First-principles data

PBEsol gives CsB3S5 [P1, no. 1] a unit cell volume of 207.1 Å³, a number of atoms in the cell of 9 and a volume per atom of 23.01 Å³.